Calculated properties

AgCu2Bi (Pmmn) was studied in WC, where its cell volume equals 140.4 Å³ and its number of atoms in the cell equals 8.

Within PBEsol, GaAlAsSb (I212121) is found to have a cell volume (16 atoms) of 411.4 Å³ and a volume per atom of 25.71 Å³.

Within PBE, Na2H2SbBr (Pm) is found to have a volume of the unit cell (Z = 1) of 135.8 Å³ and a volume per atom of 22.63 Å³.

Ba2Sr2As2Te (P63/mmc) was studied in r2SCAN+rVV10, where its unit cell volume (Z = 2) equals 539.1 Å³.

Within r2SCAN, Sr4Sb2O (I4mm) is found to have a cell volume V of 431.7 Å³, a number of atoms in the cell of 14 and a volume per atom of 30.84 Å³.

Within PBE+D3(BJ), Mg3SbAs (C2/m) is found to have a cell volume V (Z = 4) of 471.9 Å³.

Within PET-OMat-S (machine-learned potential), Cd2SnSe2Te (I4/mmm) is found to have a unit-cell volume (12 atoms) of 323.4 Å³.

Within r2SCAN, Zr5Ag4 (I4/mmm) is found to have a cell volume of 365.9 Å³ and a number of atoms in the cell of 18.

Within HSE06, HfAuMn (I4mm) (remark: not the ground state) is found to have a unit cell volume (6 atoms) of 109.9 Å³.

SnSi4C5 (R3m) was studied in SevenNet-l3i5 (machine-learned potential), where its volume of the conventional unit cell (hexagonal axes) equals 347.5 Å³ and its number of formula units Z equals 3.

Within MACE-MPA-0+D3(BJ) (machine-learned potential), Hf2SnGeO8 (I-4m2) is found to have a unit cell volume of 300.3 Å³ and a number of atoms in the cell of 24.

Within MACE-MPA-0 (machine-learned potential), stephanite (Ag5SbS4) is found to have a conventional cell volume (Z = 4) of 902.4 Å³ and a volume per atom of 22.56 Å³.

CdSn3S4 (P4/mmm) was studied in AM05, where its unit cell volume equals 182.7 Å³, its number of formula units Z equals 1 and its volume per atom equals 22.84 Å³.

Rh2CuAl4 (R-3m) was studied in r2SCAN, where its unit-cell volume (hexagonal axes) equals 302.5 Å³, its number of formula units Z equals 3 and its volume per atom equals 14.40 Å³.

Within LDA, NiSnH3 (Cmcm) is found to have a unit cell volume (20 atoms) of 213.1 Å³.

Within RPBE, AgCuAu2Sn2 (Cmcm) is found to have a unit cell volume of 494.9 Å³ and a number of formula units Z of 4.

Within MACE-MPA-0 (machine-learned potential), VAg3 (Pm-3m) is found to have a volume of the conventional unit cell of 70.68 Å³, a number of formula units Z of 1 and a volume per atom of 17.67 Å³.

Within r2SCAN+rVV10, Nb2CrCo (P4/mmm) (remark: doubtful: a missing or small moment may come from starting with too little spin, or none) is found to have a unit cell volume of 56.95 Å³ and a number of formula units Z of 1.

Within r2SCAN+rVV10, Ba2N3 (P-1) is found to have a unit cell volume of 218.1 Å³ and a number of formula units Z of 2.

VNi15Al4 (P4/m) was studied in r2SCAN, where its unit cell volume equals 218.2 Å³ and its number of formula units Z equals 1.

SrAgAs (F-43m) was studied in PBEsol, where its unit-cell volume (12 atoms) equals 301.0 Å³.

Within r2SCAN, Zr2Rh (Pnma) is found to have a volume of the conventional unit cell of 243.2 Å³ and a number of atoms in the cell of 12.

Within r2SCAN, NiRh3O6 (P2/m) is found to have a cell volume (10 atoms) of 106.7 Å³.

ScBi2S4I (P4/mmm) was studied in r2SCAN, where its unit cell volume equals 268.6 Å³ and its number of atoms in the cell equals 8.

Ge2Si2C (Imm2) was studied in SevenNet-l3i5 (machine-learned potential) (remark: doubtful: it relaxed to a cell whose proportions differ from the given one's by over 8%), where its unit cell volume (20 atoms) equals 347.8 Å³.

ordered AlTe0.5Se0.5 (P63mc) was studied in r2SCAN+D4, where its volume of the unit cell (8 atoms) equals 226.3 Å³.

Within PBEsol, CsInTe3 (P21/c) is found to have a volume of the unit cell (Z = 4) of 812.0 Å³.

Within r2SCAN+rVV10, AgGeSiP3 (Cc) is found to have a unit cell volume of 478.1 Å³, a number of atoms in the cell of 24 and a volume per atom of 19.92 Å³.

Ag2CdS4 (I41/a) was studied in PBEsol, where its unit cell volume equals 543.7 Å³ and its number of atoms in the cell equals 28.

BaSnZr2O6 (P4/mmm) was studied in LDA, where its unit cell volume equals 141.2 Å³ and its number of formula units Z equals 1.

Zn2GeTe4 (C2) was studied in PET-OMAD-S (machine-learned potential), where its cell volume equals 405.6 Å³ and its number of atoms in the cell equals 14.

Within MACE-MPA-0 (machine-learned potential), La3CoC4 (P-1) is found to have a unit-cell volume of 136.1 Å³ and a number of atoms in the cell of 8.